{"formula": "Mg3Zn2Te5", "sg": "Cm, monoclinic", "xc": "PBEsol", "unit cell volume (20 atoms) [Å³]": 622.7}
{"formula": "Zn3CdSSeTe2", "sg": "Cm, monoclinic", "xc": "HSE06", "volume of the conventional unit cell [Å³]": 423.9, "number of atoms in the cell": 16, "volume per atom [Å³]": 26.50}